First-principles data

Task: estimate the r2SCAN + SOC result for ordered GeTe0.5S0.5 (space group P21/m) (remark: The undoped crystal's own electrons and holes change the coefficient by 10 μV/K or more up to 10¹⁸ per cm³ at 600 K and up to 10¹⁹ at 900 K, and the second set's often at heavier doping and lower temperature too. Those values hang on the gap, and on giving electrons and holes the same relaxation time. r2SCAN usually makes a gap too narrow. HSE06 gives these bands a gap of 0.83 eV).
Answer: undoped Seebeck coefficient (best conducting, 600 K) 147 μV/K, undoped Seebeck coefficient (best conducting, 900 K) 152 μV/K, undoped Seebeck coefficient (second, 300 K) 788 μV/K, undoped Seebeck coefficient (second, 600 K) 367 μV/K and undoped Seebeck coefficient (second, 900 K) 185 μV/K

Task: estimate the HSE06 + SOC result for AlRb6Sb3 (space group P21/m).
Answer: undoped Seebeck coefficient (600 K) -617 μV/K and undoped Seebeck coefficient (900 K) -458 μV/K

Task: estimate the HSE06 + SOC result for Sc2Se3 (space group Fddd).
Answer: undoped Seebeck coefficient (900 K) -87 μV/K

Task: estimate the HSE06 + SOC result for CuYBaTe2S (space group Cmcm).
Answer: undoped Seebeck coefficient (a, 600 K) -145 μV/K, undoped Seebeck coefficient (a, 900 K) -119 μV/K, undoped Seebeck coefficient (b, 600 K) -63 μV/K, undoped Seebeck coefficient (b, 900 K) -23 μV/K, undoped Seebeck coefficient (c, 600 K) -452 μV/K and undoped Seebeck coefficient (c, 900 K) -366 μV/K

Task: estimate the r2SCAN + SOC result for Cu2CdSiTe2S2 (space group C2) (remark: The undoped crystal's own electrons and holes change the coefficient by 10 μV/K or more up to 10¹⁸ per cm³ at 900 K, and the second set's often at heavier doping and lower temperature too. Those values hang on the gap, and on giving electrons and holes the same relaxation time. r2SCAN usually makes a gap too narrow. HSE06 gives these bands a gap of 1.55 eV).
Answer: undoped Seebeck coefficient (best conducting, 600 K) -315 μV/K, undoped Seebeck coefficient (best conducting, 900 K) -336 μV/K, undoped Seebeck coefficient (second, 600 K) -481 μV/K, undoped Seebeck coefficient (second, 900 K) -296 μV/K, undoped Seebeck coefficient (third, 600 K) -685 μV/K and undoped Seebeck coefficient (third, 900 K) -440 μV/K

Task: estimate the HSE06 + SOC result for Ir4YB4 (space group P42/n).
Answer: undoped Seebeck coefficient (300 K) 10 μV/K, undoped Seebeck coefficient (600 K) 12 μV/K and undoped Seebeck coefficient (900 K) 14 μV/K

Task: estimate the r2SCAN + SOC result for bismuth sulphide (space group C2/m) (remark: The undoped crystal's own electrons and holes change the coefficient by 10 μV/K or more up to 10¹⁹ per cm³ at 600 K and up to 10²⁰ at 900 K, and the second set's often at heavier doping and lower temperature too. Those values, of which some even have their sign reversed, hang on the gap, and on giving electrons and holes the same relaxation time. r2SCAN usually makes a gap too narrow. HSE06 gives these bands a gap of 0.62 eV).
Answer: undoped Seebeck coefficient (third, 300 K) -371 μV/K, undoped Seebeck coefficient (third, 600 K) 261 μV/K and undoped Seebeck coefficient (third, 900 K) 251 μV/K

Q: What does r2SCAN + SOC give for Pt2KSe3 (space group R-3m) (remark: The undoped crystal's own electrons and holes change the coefficient by 10 μV/K or more up to 10¹⁹ per cm³ at 900 K, and the second set's often at heavier doping and lower temperature too. Those values, of which some even have their sign reversed, hang on the gap, and on giving electrons and holes the same relaxation time. r2SCAN usually makes a gap too narrow. HSE06 gives these bands a gap of 1.44 eV)?
A: The undoped Seebeck coefficient (600 K) is -503 μV/K and the undoped Seebeck coefficient (900 K) is -387 μV/K.

Task: estimate the r2SCAN + SOC result for tantalum nickel sulfide (space group Cmcm) (remark: The undoped crystal's own electrons and holes change the coefficient by 10 μV/K or more up to 10²⁰ per cm³ at 300 K, up to 10²⁰ at 600 K and up to 10²¹ at 900 K, and the second set's often at heavier doping and lower temperature too. Those values, of which some even have their sign reversed, hang on the gap, and on giving electrons and holes the same relaxation time. r2SCAN usually makes a gap too narrow. HSE06 gives these bands a gap of 0.46 eV).
Answer: undoped Seebeck coefficient (a, 300 K) -28 μV/K, undoped Seebeck coefficient (a, 600 K) -39 μV/K, undoped Seebeck coefficient (a, 900 K) -58 μV/K, undoped Seebeck coefficient (b, 300 K) -160 μV/K, undoped Seebeck coefficient (b, 600 K) -144 μV/K and undoped Seebeck coefficient (b, 900 K) -82 μV/K

Task: estimate the r2SCAN + SOC result for GaPt2Hf2Sb (space group I-42d) (remark: The undoped crystal's own electrons and holes change the coefficient by 10 μV/K or more up to 10¹⁸ per cm³ at 900 K, and the second set's often at heavier doping and lower temperature too. Those values hang on the gap, and on giving electrons and holes the same relaxation time. HSE06 gives these bands a gap of 1.20 eV).
Answer: undoped Seebeck coefficient (a, 600 K) 16 μV/K, undoped Seebeck coefficient (a, 900 K) -32 μV/K, undoped Seebeck coefficient (c, 600 K) 73 μV/K and undoped Seebeck coefficient (c, 900 K) 40 μV/K

Q: What does r2SCAN + SOC give for CaGe3S4 (space group Cmcm) (remark: The undoped crystal's own electrons and holes change the coefficient by 10 μV/K or more up to 10¹⁸ per cm³ at 900 K, and the second set's often at heavier doping and lower temperature too. Those values hang on the gap, and on giving electrons and holes the same relaxation time. r2SCAN usually makes a gap too narrow. HSE06 gives these bands a gap of 1.10 eV)?
A: The undoped Seebeck coefficient (a, 600 K) is 162 μV/K, the undoped Seebeck coefficient (a, 900 K) is -30 μV/K, the undoped Seebeck coefficient (b, 600 K) is 374 μV/K, the undoped Seebeck coefficient (b, 900 K) is 178 μV/K, the undoped Seebeck coefficient (c, 600 K) is 25 μV/K and the undoped Seebeck coefficient (c, 900 K) is 52 μV/K.

Q: What does r2SCAN + SOC give for Ga4HgAs4S (space group R3m) (remark: The undoped crystal's own electrons and holes change the coefficient by 10 μV/K or more up to 10¹⁸ per cm³ at 900 K, and the second set's often at heavier doping and lower temperature too. Those values hang on the gap, and on giving electrons and holes the same relaxation time. r2SCAN usually makes a gap too narrow. HSE06 gives these bands a gap of 1.01 eV)?
A: The undoped Seebeck coefficient (300 K) is -686 μV/K, the undoped Seebeck coefficient (600 K) is -390 μV/K and the undoped Seebeck coefficient (900 K) is -269 μV/K.